Computed values

Formula & Space group & Method & Remark & Result \\
\hline
NiAs-type CuSn & - & rev-vdW-DF2 & - & electronic density of states near the Fermi level (within about 0.2 eV) 0.473 states/eV per atom \\
L21 AlCu2Hf & - & PBEsol & without LO-TO splitting & highest Γ-point phonon frequency 263 cm-1 \\
ScCaSiB7 & Pmc21, #26 & r2SCAN & - & mass density 2.85 g/cm^3; cohesive energy 5.86 eV atom⁻¹; D(EF) 0.102 per eV per atom \\
SnNiKO4 & P2, #3 & r2SCAN & - & enthalpy of formation -1.6 eV atom⁻¹ \\